Computed values

When orthorhombic CuGeO3 (Pmma, No. 51) is calculated with revPBE (remark: it relaxed far from the starting structure; in its own antiferromagnetic order), the total spin moment is 0.00 μB/formula unit.
When KFeAlF6 (C2/c) is calculated with r2SCAN+U, the net magnetic moment per formula unit is 4.00 μB.
When orthorhombic HgBrCl (Cmc21, No. 36) is calculated with r2SCAN+rVV10, the magnetic moment is 0.00 μB per formula unit.
We ran r2SCAN+rVV10 on rhombohedral SrSnO3 (R-3, No. 148) and found that its net moment per formula unit is 0.00 μB.
When tetragonal Ca3MgSe4 (P4/mmm, No. 123) is calculated with r2SCAN+rVV10, the net magnetic moment is 0.00 μB per formula unit.
When orthorhombic Ta6MoCo5 (Immm, No. 71) is calculated with DFT (r2SCAN) (remark: not the ground state), the net moment is 8.53 μB per formula unit.
When Sc2VIr5B2 (P4/mbm) is calculated with DFT (r2SCAN), the total spin moment per formula unit is 0.00 μB.
When monoclinic Y3PdSn3 (C2/m, No. 12) is calculated with DFT (r2SCAN), the net moment per formula unit is 0.00 μB.
We ran DFT (r2SCAN) on trigonal NiPtSn2 (P-3m1, No. 164) and found that its magnetic moment is 0.00 μB per formula unit.
We ran r2SCAN+rVV10 on orthorhombic RbGa5 (Pmn21, No. 31) and found that its magnetic moment is 0.00 μB/formula unit.
We ran r2SCAN+rVV10 on monoclinic Ti2ZrMoS8 (C2/m, No. 12) (remark: another spin order may be lower) and found that its magnetic moment is 2.00 μB per formula unit.
When PbSi7 (P-43m) is calculated with DFT (PBEsol), the magnetic moment is 0.00 μB per formula unit.